Calculated properties

r²SCAN predicts that Nb2CrFe2Ru (C2/m, no. 12) (remark: doubtful: it includes the strain energy of another functional's geometry) has an E_mix (ref. Nb2CrFe3 and Nb2CrRu3, both R-3m) of -79.21 meV/atom.